First-principles data

r2SCAN meta-GGA predicts that Ni6CoCr (Amm2) has a ⟨q_Bader⟩(Cr) of 0.83 e, a ⟨q_Bader⟩(Co) of 0.06 e and a ⟨q_Bader⟩(Ni) of -0.15 e.
DFT-LDA gives SnAuAg (F-43m) an incompressibility of 103 GPa.
r2SCAN+rVV10 predicts that the zinc-blende ZnTe(110)/cubic GaSb(110) heterojunction has a valence band offset ΔEv (positive if lower in GaSb) of -0.65 eV. Experiment gives the interface of GaSb with ZnTe a valence band offset of 0.34 eV (in size, crystalline ZnTe on GaSb(110), photoemission).
r2SCAN meta-GGA gives SnSc6Ge2S3 (C2/m) an orbital-resolved DOS at EF for Sc 3d (eV⁻¹ per Sc atom) of 0.39, an orbital-resolved DOS at EF for Sn 5s (eV⁻¹ per Sn atom) of 0.002, an orbital-resolved DOS at EF for Sn 5p (eV⁻¹ per Sn atom) of 0.42, an orbital-resolved DOS at EF for Ge 4s (eV⁻¹ per Ge atom) of 0.002, an orbital-resolved DOS at EF for Ge 4p (eV⁻¹ per Ge atom) of 0.25 and an orbital-resolved DOS at EF for S 3p (eV⁻¹ per S atom) of 0.041.